DFT results

Sr2EuTl3 (P4/mmm, tetragonal) | r2SCAN | number of electrons in occupied 5d states per Eu atom 1.5 | centroid of the occupied Eu 5d PDOS (EF = 0) -2.74 eV | number of electrons in occupied 4f states per Eu atom 6.9 | centroid of the occupied Eu 4f PDOS (EF = 0) -0.43 eV | number of electrons in occupied 6s states per Tl atom 1.6 | centroid of the occupied Tl 6s PDOS (EF = 0) -6.56 eV
TiNbMoCo (F-43m), neutral Nb-on-Co antisite, 32-atom cell | r2SCAN (remark: doubtful) | average DOS within approximately ±0.4 eV of the Fermi level 0.674 states/eV per atom | spin polarization ratio near the Fermi energy 3.32 % | total spin moment ms of the cell 2.305 Bohr magnetons | largest on-site spin moment 1.227 Bohr magnetons
Sc3Pd2Au (P4/mmm, tetragonal), fixed Sc3Pd2Ni cell | r2SCAN+rVV10 | average DOS within approximately ±0.2 eV of the Fermi level 0.633 states/eV per atom
Hf3TaC4 (Cmmm) | r2SCAN | avg. Bader charge (Hf) 2.05 e | avg. Bader charge (Ta) 2.07 e | avg. Bader charge (C) -2.06 e
BaCa2F7 (C2/m, monoclinic) | r2SCAN | electron effective mass at 7° from the a axis 7.9 m0 | b-axis electron effective mass 26 m0
TiGeO4 (Cmmm, orthorhombic), gap: own, wavelength: 589, thickness: 500 | r2SCAN with independent particles and r2SCANh's gap, at 589 nm | refractive index at 589 nm (for photon energies below the direct gap) 2.31 | optical birefringence at λ = 589 nm (provided ħω is below the direct bandgap) 0.172
NiP4 (C2/m, monoclinic) | r2SCAN | ħω_p (intraband, unscreened) 5.22 eV | lowest principal unscreened plasma frequency 4.12 eV | ħω of the lowest plasmon 20.93 eV | localised surface plasmon Q factor (−ε1/ε2) for 633 nm light 0.05 | opaque-surface solar absorptance α_sol 44 % | daylight transmission at 10 nm thickness 39 %
VMnCoPd (Pmmm, orthorhombic), fixed VMnCoNi cell | LDA | magnetization M 0.24 μB/atom
Ba3SrMg2Si4O14 (Cm, monoclinic), free carriers (electrons) | HSE06 + spin-orbit coupling | maximum S²σ/τ at 300 K 2.8 ×10¹⁰ W/(m K² s) | maximum S²σ/τ at 600 K 7.7 ×10¹⁰ W/(m K² s) | maximum S²σ/τ at 900 K 14 ×10¹⁰ W/(m K² s)
Ta3W (P4/mmm, tetragonal) | r2SCAN | dNN(Ta–Ta) 2.83 angstrom | NN Ta–W separation 2.83 angstrom
GaAs0.5625P0.4375/AlAs0.0625P0.9375 on AlAs0.25P0.75(110) | HSE06 + spin-orbit coupling | conduction band offset of the second layer with respect to the first layer -0.626 eV | valence band offset of the first layer with respect to the second layer 0.904 eV | calculated energy gap of the first layer 1.898 eV | calculated energy gap of the second layer 2.176 eV
Y3Au2Ge4(001) surface (C2/m, monoclinic), slab thickness = 16.0 Å | PET-MAD-S 1.6 (machine-learned potential) | surface energy per unit area 0.92 J/m²
SrCaMo2O8 (I-4, tetragonal) | HSE06+BSE | exciton binding energy (lowest direct state) 1.628 eV | E_opt (first bright exciton) 3.807 eV | 589 nm reflectivity 12.11 % | index of refraction at 589 nm 2.067
YSc2Zr2N5 (C2/m, monoclinic) | r2SCAN with the coupling to phonons | r2SCAN electronic specific heat coefficient γ, including any spin-orbit correction 6.65 mJ/(mol K²)
6H-BaRuO3 (P63/mmc) | r2SCAN | σ_abs/V for a small spherical nanoparticle in water at λ = 400–700 nm 6.9 μm²/μm³ | σ_abs/V for a small spherical nanoparticle in water at λ = 700–1350 nm 19 μm²/μm³
Hf4V3Mn5 (Amm2) | r2SCAN (remark: metallic, and in good metals electrons carry most of the heat) | Pugh ratio (K/G) 1.59 | longitudinal wave velocity 4.49 km/s | speed of sound (transverse waves) 2.63 km/s | average sound velocity 2.92 km/s | θD 347 K | theoretical minimum κL 0.86 W/(m·K)
C9H11Cl3N2O3 (P-1, triclinic) | r2SCAN+rVV10 | ΔE(VB1–VB2) 0.01 eV
K2Ag4BiAs (Pmm2, orthorhombic) | r2SCAN | volume per atom 28.0 Å³ per atom
MgSe2 (110) (Pa-3) covered by zirconia (110) (Fm-3m) | r2SCAN+rVV10 with HSE06 band edges | valence band offset of the film with respect to the substrate -2.44 eV | conduction band offset of the film with respect to the substrate -0.115 eV
Ba2PtZn2 (C2/m, monoclinic) | r2SCAN (remark: metallic, and in good metals electrons carry most of the heat) | Pugh ratio (K/G) 2.37 | longitudinal wave velocity 2.71 km/s | speed of sound (transverse waves) 1.41 km/s | average sound velocity 1.57 km/s | θD 151 K | theoretical minimum κL 0.32 W/(m·K)
Fe7Ni3 (C2/m, monoclinic) | r2SCAN + spin-orbit coupling | magnetocrystalline anisotropy coefficient 0.56 MJ/m³ | magnetocrystalline energy 0.040 meV per magnetic atom | anisotropy field Ba 0.63 T | dimensionless magnetic hardness (κ) 0.38 | theoretical limit of the magnetic energy product (BH)_max 801 kJ/m³ | spin magnetisation 2.22 T; vs experiment: Fe0.7Ni0.3 (alloy, fcc, Fm-3m): saturation moment per atom = 1.16 μB (powder, 5 K, 5 μm single-crystal particles, magnetization curve extrapolation)
Ag2Ga2Sn (P4/mbm) | r2SCAN | mean Bader atomic volume of silver 19.2 Å^3 | mean Bader atomic volume of gallium 17.3 Å^3 | mean Bader atomic volume of tin 24.8 Å^3
YGa4N5 (Cmc21) | r2SCAN | volume per atom 12.0 Å³ per atom
Ba3DyRhO6 (R-3c) | r2SCAN | electron density-of-states effective mass 8.1 m0 | Nc at 300 K 5.8e+20 cm^-3 | splitting between the lowest and second-lowest conduction bands 0.00 eV
BaCu6Ge2S8 (Pbcm), Cu on Ba's site, in the growth that favours it most | r2SCAN with HSE06 band edges | defect formation energy at mid-gap 0.88 eV
Ta2ReS5Se (Cm) | rVV10 | volume per atom 19.7 Å³ per atom
La3ScIn4 (P4/mmm, tetragonal) | r2SCAN | worst-axis ρ0λ 68.6 ×10⁻¹⁶ Ω m²
IrPt2Ag (R-3m, rhombohedral) | HSE06 | calculated bandgap energy 0.00 eV
Sc3Ni3Zn(130) surface (Cmcm, orthorhombic), non-spin-polarized | r2SCAN | surface energy per unit area 1.55 J/m²
Zr2Zn2Al (P4/mbm) | r2SCAN | Drude plasma frequency 3.28 eV | RMS Fermi velocity 3.63 ×10⁵ m/s | ρ0λ product 17.6 ×10⁻¹⁶ Ω m² | minimum plasma energy ħω_p 3.09 eV | largest principal value of ωp 3.62 eV | ρλ product along the best axis 13.0 ×10⁻¹⁶ Ω m²
Ti2Ni2Rh2GaAl (P-4m2, tetragonal) | r2SCAN | interband part of Im ε(ω) at a photon energy of 0.5 eV 42 | interband part of Im ε(ω) at a photon energy of 0.75 eV 29 | interband part of Im ε(ω) at a photon energy of 1 eV 28 | interband part of Im ε(ω) at a photon energy of 1.25 eV 26 | interband part of Im ε(ω) at a photon energy of 1.5 eV 28 | interband part of Im ε(ω) at a photon energy of 2 eV 22
Ca2AgIn (P4/mmm) | PBEsol | ρλ along the c-axis 13.07 10⁻¹⁶ Ω m²